Simulation summary

Formula	Symmetry	Method	Result
Sr$_3$Ta$_2$O$_8$ (strontium tantalum oxide)	C2/c, no. 15	r2SCAN	average on-site force constant of Sr 142 N/m; average on-site force constant of Ta 569 N/m; average on-site force constant of O 209 N/m
MoAl$_{12}$ intermetallic	Im$\bar{3}$, no. 204	r2SCAN	average on-site force constant of Mo 268 N/m; average on-site force constant of Al 99 N/m
CaPtSbO$_6$	P$\bar{3}$1c, no. 163	r2SCAN	average on-site force constant of Ca 98 N/m; average on-site force constant of Pt 730 N/m; average on-site force constant of Sb 438 N/m; average on-site force constant of O 216 N/m
Gd$_5$O$_4$(SeO$_3$)$_2$Br$_3$	C2/m, no. 12	r2SCAN	average on-site force constant of Gd 200 N/m; average on-site force constant of Se 514 N/m; average on-site force constant of Br 49 N/m; average on-site force constant of O 200 N/m
PdB$_2$O$_4$	I$\bar{4}$2d, no. 122	r2SCAN	average on-site force constant of Pd 362 N/m; average on-site force constant of B 497 N/m; average on-site force constant of O 425 N/m
BaSr$_2$Sb$_2$ (barium strontium antimonide)	P$\bar{3}$m1, no. 164	r2SCAN+rVV10	average on-site force constant of Ba 43 N/m; average on-site force constant of Sr 63 N/m; average on-site force constant of Sb 66 N/m
SrCa$_2$Se$_3$ (strontium calcium selenide)	P$\bar{3}$m1, no. 164	r2SCAN+rVV10	average on-site force constant of Sr 88 N/m; average on-site force constant of Ca 77 N/m; average on-site force constant of Se 82 N/m
Tl$_2$Pt(CN)$_4$	P2$_1$/c, no. 14	r2SCAN	average on-site force constant of Tl 28 N/m; average on-site force constant of Pt 433 N/m; average on-site force constant of C 737 N/m; average on-site force constant of N 612 N/m
MnGe$_2$Se$_4$	R$\bar{3}$m, no. 166	r2SCAN+rVV10	average on-site force constant of Mn 114 N/m; average on-site force constant of Ge 94 N/m; average on-site force constant of Se 92 N/m
Ca$_2$ZrSnO$_6$ (calcium zirconium tin oxide)	R3, no. 146	r2SCAN	average on-site force constant of Ca 125 N/m; average on-site force constant of Zr 374 N/m; average on-site force constant of Sn 427 N/m; average on-site force constant of O 187 N/m
La2CuRhO6	R-3	r2SCAN	average on-site force constant of La 154 N/m; average on-site force constant of Cu 213 N/m; average on-site force constant of Rh 453 N/m; average on-site force constant of O 147 N/m
YZn$_3$N$_3$ (yttrium zinc nitride)	P6$_3$/mmc, no. 194	r2SCAN	average on-site force constant of Y 223 N/m; average on-site force constant of Zn 138 N/m; average on-site force constant of N 192 N/m
Cu$_7$Ag intermetallic	I4/mmm, no. 139	r2SCAN	average on-site force constant of Cu 107 N/m; average on-site force constant of Ag 152 N/m
CaNbSbO$_6$	P$\bar{3}$1c, no. 163	r2SCAN	average on-site force constant of Ca 96 N/m; average on-site force constant of Nb 452 N/m; average on-site force constant of Sb 594 N/m; average on-site force constant of O 221 N/m
CrN$_2$ (chromium nitride)	P$\bar{6}$m2, no. 187	r2SCAN	average on-site force constant of Cr 590 N/m; average on-site force constant of N 445 N/m
Sr$_2$MnN$_3$ (strontium manganese nitride)	Cmce, no. 64	r2SCAN	average on-site force constant of Sr 106 N/m; average on-site force constant of Mn 516 N/m; average on-site force constant of N 201 N/m
InCrSe3	Pnma	r2SCAN+rVV10	average on-site force constant of In 155 N/m; average on-site force constant of Cr 155 N/m; average on-site force constant of Se 124 N/m
BiNbO$_4$ (bismuth niobium oxide)	Pnna, no. 52	r2SCAN	average on-site force constant of Bi 215 N/m; average on-site force constant of Nb 485 N/m; average on-site force constant of O 197 N/m
KBe$_2$(BO$_3$)F$_2$	R32, no. 155	r2SCAN	average on-site force constant of K 33 N/m; average on-site force constant of Be 296 N/m; average on-site force constant of B 691 N/m; average on-site force constant of O 425 N/m; average on-site force constant of F 128 N/m
Zr$_4$Zn$_2$O (zirconium zinc oxide)	C2/m, no. 12	r2SCAN	average on-site force constant of Zr 143 N/m; average on-site force constant of Zn 105 N/m; average on-site force constant of O 145 N/m
Ba$_2$YAg$_5$S$_6$ (barium yttrium silver sulfide)	C2/m, no. 12	r2SCAN	average on-site force constant of Ag 56 N/m; average on-site force constant of Ba 68 N/m; average on-site force constant of Y 103 N/m; average on-site force constant of S 93 N/m
CoO$_2$ (cobalt oxide)	C2/m, no. 12	r2SCAN+U+rVV10	average on-site force constant of Co 532 N/m; average on-site force constant of O 262 N/m
SrMg3(CO3)4	R32	r2SCAN	average on-site force constant of Sr 145 N/m; average on-site force constant of Mg 156 N/m; average on-site force constant of C 920 N/m; average on-site force constant of O 412 N/m
Ti(CO$_3$)$_2$	P2$_1$/c, no. 14	r2SCAN	average on-site force constant of Ti 373 N/m; average on-site force constant of C 859 N/m; average on-site force constant of O 409 N/m